DFT results

Calculations on BaAg3Ga2 in Cmcm with DFT-r2SCAN yield a density of 7.46 g cm⁻³, an E$_{compound}$ − E$_{competing}$ phases of 26 meV/atom, a crystal binding energy relative to isolated atoms of 2.99 eV per atom and a DOS(E$_F$) of 0.46 per eV per atom. With r2SCAN+rVV10, we obtain for 57Al$_2$O$_3$·43B$_2$O$_3$ glass (remark: a learned potential made the glass) a density of 2.640 g cm⁻³, an elastic modulus of 101.423 GPa, an average number of nearest neighbors per cation of 3.946, an average distance between bonded atoms of 1.669 Å and a ΔE$_{form}$ of -2.905 eV per atom. With DFT-r2SCAN, we obtain for glassy Mo$_{79}$W$_{21}$ (remark: a learned potential made the glass) a density of 11.758 g cm⁻³, an average coordination number of 12.992, an average distance between bonded atoms of 2.896 Å and a ΔE$_{form}$ of 0.336 eV per atom. With r2SCAN+rVV10, we obtain for amorphous Ge23In12Se65 (remark: a learned potential made the glass) a density of 4.546 g cm⁻³, an elastic modulus of 19.777 GPa, an average coordination number of 2.867, an average distance between bonded atoms of 2.474 Å and a ΔE$_{form}$ of -0.305 eV per atom. Calculations on Au$_3$Pt$_2$Y in Imm2, #44 with DFT-r2SCAN yield a density of 15.9 g cm⁻³. Calculations on Be$_6$Os$_7$U$_4$ in Im$\bar{3}$m, #229 with DFT-r2SCAN yield a density of 15.62 g cm⁻³, an E$_{compound}$ − E$_{competing}$ phases of 119 meV/atom, a crystal binding energy relative to isolated atoms of 6.13 eV per atom and a DOS(E$_F$) of 0.81 per eV per atom. With DFT-r2SCAN, we obtain for GaLaO$_2$ in P2$_1$, #4 a density of 5.88 g cm⁻³, an E$_{compound}$ − E$_{competing}$ phases of 67 meV/atom, a crystal binding energy relative to isolated atoms of 5.83 eV per atom and a DOS(E$_F$) of 0.06 per eV per atom. With DFT-r2SCAN, we obtain for MnP-type IrSi in Pnma, #62 a density of 12.95 g cm⁻³, a crystal binding energy relative to isolated atoms of 6.63 eV per atom and a DOS(E$_F$) of 0.349 per eV per atom. Experimentally, it has a density of 13.065 g/cm³ (X-ray). Calculations on GaAc$_2$N$_2$ in Cmcm, #63 with DFT-r2SCAN yield a density of 8.96 g cm⁻³, an E$_{compound}$ − E$_{competing}$ phases of 23 meV/atom, a crystal binding energy relative to isolated atoms of 5.02 eV per atom and a DOS(E$_F$) of 0.14 per eV per atom. Calculations on amorphous Ti74Ta19Ba7 oxide with r2SCAN+rVV10 (remark: a learned potential made the glass) yield a density of 5.02 g cm⁻³. Calculations on ordered Hf$_{0.5}$Zr$_{1.5}$C in R$\bar{3}$m, #166 with DFT-r2SCAN yield a density of 7.66 g cm⁻³, an E$_{compound}$ − E$_{competing}$ phases of 6 meV/atom, a crystal binding energy relative to isolated atoms of 7.19 eV per atom and a DOS(E$_F$) of 0.30 per eV per atom. With DFT-r2SCAN, we obtain for TcBi$_3$O$_7$ in P2$_1$, #4 a density of 8.78 g cm⁻³, a crystal binding energy relative to isolated atoms of 4.38 eV per atom and a DOS(E$_F$) of 0.21 per eV per atom. With DFT-r2SCAN, we obtain for Nb$_2$FeNiLaCa$_2$SrO$_{12}$ in Cc, #9 a density of 5.42 g cm⁻³, an E$_{compound}$ − E$_{competing}$ phases of 28 meV/atom and a crystal binding energy relative to isolated atoms of 6.19 eV per atom. With DFT-r2SCAN, we obtain for NbMo$_2$Ge$_2$ in P4/mbm, #127 a density of 9.073 g cm⁻³, an average nearest-neighbour interatomic distance of 2.611 Å, a unit cell dimension a of 6.945 Å, a lattice constant c of 3.264 Å and a mean bond length between the Mo site and its 6 nearest neighbours of 2.611 Å. With DFT-r2SCAN, we obtain for Ga$_2$Ti$_6$C in Fm$\bar{3}$m, #225 (remark: elastically unstable) a density of 5.34 g cm⁻³. Calculations on CuAgSb$_2$Se$_4$ in P$\bar{1}$, #2 with DFT-r2SCAN yield a density of 5.83 g cm⁻³, an E$_{compound}$ − E$_{competing}$ phases of 35 meV/atom and a crystal binding energy relative to isolated atoms of 2.96 eV per atom.